Calculated properties

strontium iron iridium selenide (SrFeIrSe6) [P312, #149] by LDA → total magnetic moment per formula unit 0.42 μB